[HSE] ScGaCO in R-3m, #166: volume of the unit cell (hexagonal axes) = 286.0 Å³, number of formula units Z = 6